First-principles data

crystal, symmetry, case, method, remark, result, observed
CoTa2O7, P2_1/m, -, r²SCAN+U+rVV10, -, mass density 7.93 g/cm3; energy above the convex hull of competing phases 115 meV/atom, -
Rb3Ca2PbBr9, P-3m1, -, r²SCAN+rVV10, -, CBM effective mass 0.74 m_e, -
BaFe2Ga9, P6/mmm, -, r²SCAN, -, reflectance at 450 nm 59 %; reflectance at 550 nm 63 %; reflectance at 633 nm 61 %; reflectance at 650 nm 60 %, -
LaLu3S6, P2_1/m, -, r²SCAN, -, bulk modulus K 79 GPa, -
La6FeIn2, I4/mmm, -, r²SCAN, "metallic, and in good metals electrons carry most of the heat", Pugh's ratio B/G 1.75; longitudinal sound velocity 3.09 km s⁻¹; transverse sound velocity 1.76 km s⁻¹; average elastic wave velocity v_m 1.96 km s⁻¹; Debye temperature (Θ_D) 184 K; κ_min 0.37 W/m-K, -
TiNb6Ga, Amm2, -, HISS, -, electronic density of states near the Fermi level (within about 0.4 eV) 0.803 states/eV per atom, -
Ti2Pd2GaBi, I-42d, calculated at 300 K, r²SCAN, -, frequency below which phonons contribute 50% of κ_L in 100 nm grains 52 1/cm; frequency below which phonons contribute 90% of κ_L in 100 nm grains 109 1/cm, -
SrAg2Ga, R-3m, +1.6% uniaxial strain along [1-100], r²SCAN, -, calculated bandgap 0.00 eV, -
Ba2YInS5, Cmc2_1, -, r²SCAN and r²SCAN+rVV10, signs depend on the cell's orientation, Pockels coefficient r13 1.65 pm/V; Pockels coefficient r51 1.64 pm/V; Pockels coefficient r23 -0.81 pm/V; Pockels coefficient r42 -0.63 pm/V; Pockels coefficient r33 -0.29 pm/V, -
CuI2Br4, P1, -, r²SCAN+rVV10 shifted to the HSE06 gap, -, refractive index extrapolated to infinite wavelength 3.82; high-frequency dielectric constant ε_∞ 14.6; static electronic birefringence 3.361; double refraction for 589 nm light 4.973; direct absorption edge (α = 1 μm⁻¹) 1.11 eV, -
ZnTe, -, "-1.5% equibiaxial strain in (001), other strain components zero", DD-RSH-CAM, -, calculated bandgap 2.76 eV, "unstrained ZnTe (cubic, F-43m): band gap 2.26 eV (300 K)"
TiNbWIr, F-43m, -, r²SCAN, -, small-sphere absorption in water over the 400–700 nm range 8.0 μm²/μm³; small-sphere absorption in water over the 700–1350 nm range 2.1 μm²/μm³, -